{"formula": "olivine-type SnMg2S4", "xc": "HSEsol", "E_f [eV atom⁻¹]": -1.1}
{"formula": "InCuSi2P4", "sg": "I-4", "xc": "HSE06", "calculated band gap [eV]": 1.7}
{"formula": "MnOF", "sg": "P4_12_12", "xc": "r2SCAN+rVV10", "mass density [g/cm3]": 4.73, "E_hull (compound itself excluded from the hull) [meV atom⁻¹]": 16, "cohesive energy [eV atom⁻¹]": 4.88}
{"formula": "zinc-blende GaAs", "sg": "F-43m", "case": "at 2 GPa", "experiment": "GaAs (F-43m) at ambient pressure: longitudinal speed of sound = 5.24 km/s, transverse speed of sound = 3.35 km/s (single crystal, 300 K, piezoelectrically active shear mode), Debye temperature = 344 K (0 K)", "xc": "PET-OMAD-S (machine-learned potential)", "longitudinal acoustic velocity (polycrystalline average) [km s⁻¹]": 4.774, "vt (polycrystal) [km s⁻¹]": 2.645, "θD from the mean sound velocity [K]": 312.8}
{"formula": "KMgSb", "sg": "P4/nmm", "case": "on the lattice of KMgBi", "xc": "PET-OMat-S (machine-learned potential)", "bulk modulus K [GPa]": 16}
{"formula": "ordered MoSb0.5P0.5", "sg": "P-6m2", "xc": "r²SCAN", "frequency of the lowest Γ-point optical mode (negative values denote imaginary frequencies) [cm^-1]": 166.8, "e-ph resistivity at room temperature (I ∥ ab) [μΩ-cm]": 28.31, "c-axis electron-phonon resistivity at room temperature [μΩ-cm]": 16.63, "EPC constant λ": 0.426, "electronic mean free path at room temperature [nm]": 4.948}
{"formula": "PdCs2F6", "sg": "Fm-3m", "xc": "r2SCAN+rVV10", "mass density [g/cm3]": 4.63, "E_hull (compound itself excluded from the hull) [meV atom⁻¹]": -97, "cohesive energy [eV atom⁻¹]": 3.65}
{"formula": "CdO2H2", "sg": "Fdd2", "experiment": "CdO2H2 (hexagonal, P-3m1): density = 4.79 g/cm³", "xc": "r2SCAN+D4", "mass density [g/cm3]": 4.21, "E_hull (compound itself excluded from the hull) [meV atom⁻¹]": 61}
{"formula": "HgTl2O2", "sg": "C2/m", "xc": "r2SCAN+rVV10", "G [GPa]": 10, "modulus of elasticity in tension [GPa]": 27}
{"formula": "RuSr2Si3", "sg": "Fmmm", "xc": "GGA-PBE", "mass density [g/cm3]": 4.24, "E_hull (compound itself excluded from the hull) [meV atom⁻¹]": 175, "cohesive energy [eV atom⁻¹]": 4.31, "electronic DOS g(EF) [per eV per atom]": 0.75}
{"formula": "Ir3DyB2", "sg": "P6/mmm", "xc": "PBEsol with the coupling to phonons", "electronic specific heat coefficient γ [mJ/(mol K²)]": 8.30}
{"formula": "La2CuSbS5", "sg": "Ima2", "xc": "r²SCAN", "bulk modulus K [GPa]": 65}